First-principles data

DFT-r2SCAN predicts that orthorhombic SnSrS3(001) (Pnma, No. 62) (S-terminated, with Sn beneath, from the bulk band edges) has a surface electron affinity of 5.9 eV.

DFT-HSE06 predicts that tetragonal ordered ZnTe0.2Se0.8(100) (I-4m2, No. 119) (Zn5TeSe4-terminated, with Zn5TeSe4 beneath, from the bulk band edges) has a surface electron affinity of 3.8 eV.

DFT-HSE06 gives tetragonal ordered Sr0.5Ca0.5MoO4(100) (I-4m2, No. 119) (terminated by 2 O, with SrCaMo2O4 beneath, from the bulk band edges) a surface electron affinity of 3.5 eV.

MS0 gives orthorhombic ordered Cs0.5Li0.5CuBr2(100) (I222, No. 23) (9.8 Å thick) a surface electron affinity of 2.5 eV.